Q: What does DFT-r2SCAN give for CaCu2O4 in Ibam?
A: The unit cell volume (Z = 4) is 345.5 Å³.